Calculated properties

Q: What does r2SCAN+rVV10 give for Tl2PbZrS4 [C2/c]?
A: The average electron effective mass is 0.35 m0.

Task: estimate the r²SCAN result for ErTmF6 [Fm-3m].
Answer: average electron effective mass 0.64 m0

Task: estimate the r2SCAN+rVV10 result for rubidium germanium iodide (RbGeI3) [Pm-3m].
Answer: average electron effective mass 0.17 m0

Task: estimate the MS-PBEl result for BeZnGe2P2As2 [P1] (remark: doubtful).
Answer: average electron effective mass 0.24 m0

Q: What does r2SCAN+rVV10 give for Bi2PdF8 [C2/m]?
A: The average electron effective mass is 7.60 m0.

Q: What does r2SCAN+rVV10 give for NH4CsI2 [I41/amd]?
A: The average electron effective mass is 0.36 m0.

Q: What does HSE give for CuAlSeS [Cc]?
A: The average electron effective mass is 0.20 m0.

Q: What does r2SCAN+rVV10 give for Na2CdGeS4 [I-4]?
A: The average electron effective mass is 0.33 m0.

Task: estimate the OFR2 result for C2ZnN2S2 [P21/c].
Answer: average electron effective mass 0.99 m0

Q: What does r²SCAN give for La2Cu2O2TeS [P4mm]?
A: The average electron effective mass is 0.64 m0.

Task: estimate the r2SCAN+rVV10 result for C12H22Si2 [P21/c].
Answer: average electron effective mass 9.80 m0

Task: estimate the r2SCAN+U result for KMo2O2(PO4)(P2O7) [C2/c].
Answer: average electron effective mass 14.00 m0

Q: What does r2SCAN+rVV10 give for Cs6Dy21S34Cl [C2/m]?
A: The average electron effective mass is 0.63 m0.

Q: What does GGA-PBEsol give for Pb2SO5 [C2/m]?
A: The average electron effective mass is 0.57 m0.

Task: estimate the GGA-PBEsol result for Ag2PdF3Br [Amm2].
Answer: average electron effective mass 0.80 m0

Task: estimate the HSE12s result for CaBi2O4 [Fdd2].
Answer: average electron effective mass 0.48 m0

Q: What does r²SCAN give for Ba3MgRuIrO9 [P-3m1]?
A: The average electron effective mass is 4.20 m0.

Q: What does vdW-DF2 give for Sr4ZnCdAs4 [Cm] (remark: doubtful: the gap is so narrow that the bands may be inverted)?
A: The average electron effective mass is 0.06 m0.

Q: What does r²SCAN give for Rb2Na3H5 [C2/m]?
A: The average electron effective mass is 0.58 m0.

Q: What does r²SCAN give for PbCd4Te2Se3 [Cm]?
A: The average electron effective mass is 0.44 m0.

Q: What does r²SCAN give for CsSrIrH6 [F-43m]?
A: The average electron effective mass is 0.89 m0.

Task: estimate the r²SCAN result for Na3CrH6 [R-3].
Answer: average electron effective mass 0.96 m0

Task: estimate the r²SCAN result for Ac5Bi2O10Cl [C2/m].
Answer: average electron effective mass 1.70 m0

Q: What does N12 give for LuAuO2 [R-3m]?
A: The average electron effective mass is 0.64 m0.

Task: estimate the r2SCAN+rVV10 result for Cu2PuBr6 [P21/c].
Answer: average electron effective mass 11.00 m0

Task: estimate the r2SCAN+rVV10 result for C13H10N4O4 [P-1].
Answer: average electron effective mass 2.90 m0

Task: estimate the r²SCAN result for NaTlBaO3 [C2/c].
Answer: average electron effective mass 0.40 m0

Q: What does DFT-LDA give for NaHgN3O6 [R3]?
A: The average electron effective mass is 0.42 m0.

Q: What does rVV10 give for PbZnTe2 [R3m] ((0001) biaxial strain, ε = +2%)?
A: The average electron effective mass is 0.44 m0.

Q: What does r2SCAN+rVV10 give for KLiSnS2 [C2/m]?
A: The average electron effective mass is 0.35 m0.

Q: What does r2SCAN+rVV10 give for NaLiTlBr3 [P21/m]?
A: The average electron effective mass is 0.63 m0.

Q: What does r²SCAN give for Zn2PaPuO8 [Cmmm]?
A: The average electron effective mass is 5.70 m0.